First-principles data

monoclinic NaLiAg2Sr2S4 (Cm) was studied in PET-OMat-S (machine-learned potential), where its unit cell volume equals 453.3 Å³ and its number of atoms in the cell equals 20.

orthorhombic Au2GaGe2 (Cmc21) was studied in hybrid DFT (HSE06), where its volume of the unit cell (20 atoms) equals 418.1 Å³.

Within MACE-MPA-0 (machine-learned potential), Ni2CuAl3 (Cmmm) is found to have a cell volume (Z = 2) of 147.4 Å³.

monoclinic FeBi2F8 (C2/m) was studied in DFT (r2SCAN), where its volume of the unit cell equals 319.8 Å³ and its number of formula units Z equals 2.